DFT (PBE) gives IrInAs (space group F-43m, cubic) a volume of the unit cell (Z = 4) of 242.0 Å³.

BEEF-vdW predicts that PtRh (space group R-3m, rhombohedral) has a volume of the conventional unit cell (hexagonal axes, 6 atoms) of 90.61 Å³.

SevenNet-0 (machine-learned potential) predicts that BaSrNiSbO$_{6}$ (space group F-43m, cubic) has a unit cell volume of 537.9 Å³ and a number of formula units Z of 4.

r²SCAN+rVV10 predicts that K$_{3}$PdCl$_{5}$ (space group Pnma, orthorhombic) has a unit cell volume (36 atoms) of 1035 Å³ and a volume per atom of 28.74 Å³.

HSE06+D3 gives ZrTe$_{3}$Cl$_{6}$ (space group P2, monoclinic) a conventional cell volume (10 atoms) of 288.2 Å³.

PET-OMAD-S (machine-learned potential) predicts that kesterite Ag$_{2}$ZnSiSe$_{4}$ has a unit cell volume (16 atoms) of 375.8 Å³ and a volume per atom of 23.49 Å³.

DFT (r2SCAN) gives RbAlGeO4 (space group Pna21) a unit-cell volume of 453.3 Å³ and a number of formula units Z of 4.

PET-OMAD-S (machine-learned potential) gives CuAu-ordered InGaP$_{2}$ a unit cell volume (4 atoms) of 90.69 Å³.

hybrid DFT (HSE06) gives Hf$_{3}$TaPt$_{4}$Si$_{4}$ (space group Pm, monoclinic) a cell volume V of 188.5 Å³ and a number of formula units Z of 1.

DFT (r2SCAN) gives CaMg$_{4}$Sn$_{2}$ (space group P4$_{2}$/mnm, tetragonal) a unit cell volume of 354.3 Å³ and a number of atoms in the cell of 14.

DFT (r2SCAN) gives lithium niobate (space group Pnma, orthorhombic) a unit-cell volume (20 atoms) of 210.8 Å³.

DFT (r2SCAN) gives RuPt$_{7}$ (space group Fm-3m, cubic) a unit cell volume of 489.3 Å³ and a number of atoms in the cell of 32.

DFT (r2SCAN) gives Sn$_{4}$Si$_{3}$Ge (space group P3m1, trigonal) a volume of the unit cell of 219.8 Å³ and a number of atoms in the cell of 8.

optB86b-vdW predicts that AgAu4Sn (space group F-43m) has a cell volume V (Z = 4) of 473.5 Å³.

MACE-MPA-0 (machine-learned potential) gives Ru$_{4}$GeSi$_{3}$ (space group R3, rhombohedral) a conventional cell volume (hexagonal axes) of 325.3 Å³ and a number of atoms in the cell of 24.

r²SCAN+D3(BJ) predicts that Ba$_{3}$MgO (space group Pm-3m, cubic) has a unit cell volume of 171.7 Å³ and a number of formula units Z of 1.

mBEEF predicts that ScHf3C2Se2 (space group P3m1) has a unit-cell volume of 125.6 Å³, a number of atoms in the cell of 8 and a volume per atom of 15.70 Å³.

DFT (r2SCAN) gives TaNiPd (space group P4/nmm) a unit cell volume (6 atoms) of 86.40 Å³.

GFN1-xTB (tight binding) predicts that 3C-silicon carbide (space group F-43m, cubic) has a unit cell volume (Z = 4) of 90.17 Å³.

PW91 gives LiSbSeS (space group Pm) a conventional cell volume (8 atoms) of 188.1 Å³.

MACE-MPA-0 (machine-learned potential) predicts that Y$_{2}$PdZnO$_{6}$ (space group R-3, rhombohedral) has a unit cell volume (hexagonal axes, Z = 3) of 370.4 Å³.

PET-OMat-S (machine-learned potential) gives TiTaSiGe (space group Pmm2, orthorhombic) a volume of the unit cell of 129.2 Å³, a number of formula units Z of 2 and a volume per atom of 16.15 Å³.

PET-OMAD-S (machine-learned potential) predicts that SnCuGe (space group F-43m, cubic) has a unit cell volume (12 atoms) of 231.1 Å³.

DFT (r2SCAN) gives Ca$_{2}$CdTeO$_{6}$ (space group P2$_{1}$/c, monoclinic) a unit cell volume of 255.8 Å³ and a number of atoms in the cell of 20.